- rock salt sodium bromide (Fm-3m): DFT (PBE) cell volume (8 atoms) 220.9 Å³
- aluminum hydride (R-3c): DFT (PBE) cell volume (hexagonal axes, 24 atoms) 207.2 Å³
- Ti4Al2CN (P-3m1): SevenNet-0 (machine-learned potential) cell volume 109.2 Å³, number of formula units Z 1
- potassium tin arsenide K2SnAs2 (Ibam): r2SCAN+rVV10 cell volume (Z = 4) 662.8 Å³, volume per atom 33.14 Å³